Compound  Space group  Theory  Remark  Result
Cu2P  Fm-3m  revTPSS  -  cell volume 158.2 Å³; number of formula units Z 4
GaSi2O6  P-1  r2SCAN+rVV10  -  cell volume (Z = 2) 225.4 Å³; volume per atom 12.52 Å³
Na3AgCl3Br  Pm-3m  PBEsol  -  cell volume 177.8 Å³; number of atoms in the cell 8
Ge2SbGaTe5  P3m1  rVV10  -  cell volume (Z = 1) 269.6 Å³
HfIr2Ga  I4/mmm  r2SCAN+D3(BJ)  -  cell volume 123.1 Å³; number of formula units Z 2
AgTaO3  R3c  r2SCAN  -  cell volume (hexagonal axes, Z = 6) 363.6 Å³; volume per atom 12.12 Å³
Be5Fe  F-43m  TM  -  cell volume (24 atoms) 193.9 Å³
CsAcMnSe3  Cmcm  r2SCAN+rVV10  -  cell volume (24 atoms) 829.4 Å³
Sr3AgAsTe2  P63/mmc  r2SCAN+rVV10  -  cell volume 438.8 Å³; number of formula units Z 2
TiSnS4  P-6m2  r2SCAN+D3(BJ)  -  cell volume 126.0 Å³; number of formula units Z 1; volume per atom 21.01 Å³
Fe3NiP4  Pm  r2SCAN  -  cell volume (8 atoms) 92.32 Å³; volume per atom 11.54 Å³
Rb4CuPBr3  P-6m2  PET-OMat-S (machine-learned potential)  -  cell volume 379.1 Å³; number of atoms in the cell 9
Sc3Ru2Au  Cmmm  PET-OMat-S (machine-learned potential)  -  cell volume 209.5 Å³; number of formula units Z 2
caesium magnesium bromide (CsMgBr3)  P63/mmc  r2SCAN  -  cell volume 331.6 Å³; number of atoms in the cell 10
MgInAlSe4  I-4  r2SCAN  -  cell volume (14 atoms) 384.8 Å³; volume per atom 27.48 Å³
TiPt12Ga3  P4/mmm  r2SCAN  -  cell volume (16 atoms) 239.4 Å³
Sn2Ge3S5  Immm  r2SCAN  -  cell volume (20 atoms) 431.8 Å³
WHfS2Se2  P3m1  r2SCAN+rVV10  -  cell volume (Z = 1) 130.1 Å³
ZrTi2W  P4/mmm  PBEsol  -  cell volume 69.91 Å³; number of atoms in the cell 4
Tl2AgHg2Br8  C2/m  r2SCAN+rVV10  -  cell volume (26 atoms) 783.4 Å³
lithium zinc niobate (LiZnNbO4)  P4122  PBEsol  -  cell volume 306.9 Å³; number of atoms in the cell 28
calcium dichloride (CaCl2)  Fm-3m  PET-OMat-S (machine-learned potential)  -  cell volume (Z = 4) 307.0 Å³; volume per atom 25.58 Å³
Hf2WS2Se4  Cm  rev-vdW-DF2  -  cell volume 396.5 Å³; number of atoms in the cell 18; volume per atom 22.03 Å³
hexagonal zirconium(II) oxide  P-62m  r2SCAN  -  cell volume 77.22 Å³; number of atoms in the cell 6; volume per atom 12.87 Å³
cassiterite (tin(IV) oxide)  -  rev-vdW-DF2  -  cell volume (6 atoms) 76.40 Å³; volume per atom 12.73 Å³
K2WCl2F4  C2/m  r2SCAN+U  -  cell volume 357.7 Å³; number of atoms in the cell 18
CoNi3Si8  C2/m  PBEsol  -  cell volume (24 atoms) 306.8 Å³
Al2InP3  P6322  GFN1-xTB (tight binding)  -  cell volume (Z = 2) 223.4 Å³
silver aluminum ditelluride (AgAlTe2)  Pmn21  PBEsol  doubtful: it relaxed to a cell whose proportions differ from the given one's by over 8%  cell volume (8 atoms) 241.4 Å³; volume per atom 30.17 Å³
diniobium pentoxide (Nb2O5)  C2/m  HSE06  -  cell volume 247.1 Å³; number of atoms in the cell 14; volume per atom 17.65 Å³
Cs2LiInCl6  P4/mmm  MACE-MPA-0 (machine-learned potential)  doubtful: it relaxed to a cell whose proportions differ from the given one's by over 8%  cell volume 321.3 Å³; number of atoms in the cell 10; volume per atom 32.13 Å³
LaPt2Ge2  P21/c  r2SCAN  -  cell volume 390.4 Å³; number of formula units Z 4